First-principles data

- NiAg4F6 (space group P4/mnc, No. 128): r²SCAN+U magnetic moment on the nickel atom 1.72 Bohr magnetons
- Ag2GeO4 (space group Fddd): hybrid DFT (HSE06) computed energy band gap 1.56 eV
- Fe3MnZr2 (space group R-3m, No. 166): DFT (r2SCAN) shear modulus G 82.2 GPa, E 205 GPa, Poisson ratio 0.24, theoretical density 7.41 g/cc, bulk modulus (K) 133 GPa, universal anisotropy 0.11
- Al2Co4TiSc (space group P4/mmm, No. 123): r²SCAN + SOC magneto-crystalline anisotropy energy density K_MCA 0.021 MJ/m³, MCA energy 0.0033 meV per magnetic atom
- Y2Fe3Si5 (space group P4/mnc), (110) surface, ending in half a plane of Y over Fe: DFT (r2SCAN) work function φ 3.23 eV
- TiGa2InBr6 (space group P-1, No. 2): r²SCAN+U+rVV10 ΔE to next VB (same spin) 0.45 eV
- Yb4Ge3Si (space group Pmm2, No. 25): DFT (r2SCAN) reflectance (λ = 450 nm) 37 %, reflectance (λ = 550 nm) 36 %, reflectance (λ = 633 nm) 35 %, reflectance (λ = 650 nm) 35 %
- SnZnCaF6 (space group P312, No. 149): hybrid DFT (HSE06) computed minimum direct band gap 5.14 eV, computed E_gap with SO coupling 4.84 eV, computed Eg^dir (with SOC) 5.11 eV
- InGeSe (space group R-3m, No. 166): HSE06 + SOC intrinsic carrier conc. (T = 600 K) 6.2e+15 per cm³, intrinsic carrier conc. (T = 900 K) 1.3e+17 per cm³
- CsAgN2O6 (space group C2/m, No. 12): DFT (r2SCAN) mean phonon frequency ⟨ω⟩ for Cs atoms 54 1/cm, mean phonon frequency ⟨ω⟩ for Ag atoms 72 1/cm, mean phonon frequency ⟨ω⟩ for N atoms 926 1/cm, mean phonon frequency ⟨ω⟩ for O atoms 459 1/cm
- NaCl (100)/Bi2In4S9 (101) junction, fit 2: r²SCAN+rVV10 ideal work of separation (W_sep) 0.216 J/m², shortest interfacial contact distance 2.95 Å, interface dipole 0.000623 eV
- BiInSc6 (space group P4/mmm, No. 123): DFT (r2SCAN) size of the Bi NMR quadrupolar coupling CQ 14.7 MHz, Bi NQR frequency ν_NQR (highest line) 2.44 MHz
- Ag2PtBa3 (space group P2/m, No. 10): DFT (r2SCAN) imaginary part of the interband dielectric function at 0.5 eV 32, imaginary part of the interband dielectric function at 0.75 eV 31, imaginary part of the interband dielectric function at 1 eV 22, imaginary part of the interband dielectric function at 1.25 eV 14, imaginary part of the interband dielectric function at 1.5 eV 11, imaginary part of the interband dielectric function at 2 eV 8.2
- MoS2 on Mo0.75W0.25Se2: r²SCAN+rVV10 interface binding energy 17.52 meV/Å^2, van der Waals gap 3.481 Å, interface dipole 0.024 eV
- PbCuTm (space group P63mc, No. 186), electrons in the conduction band: hybrid DFT (HSE06) maximum PF/τ at 300 K 1.5 ×10¹⁰ W/(m K² s), maximum PF/τ at 600 K 5.9 ×10¹⁰ W/(m K² s), maximum PF/τ at 900 K 12 ×10¹⁰ W/(m K² s)
- lanthanum triiodide (space group Cmcm, No. 63): r²SCAN+rVV10 mean phonon frequency ⟨ω⟩ for La atoms 100 1/cm, mean phonon frequency ⟨ω⟩ for I atoms 81 1/cm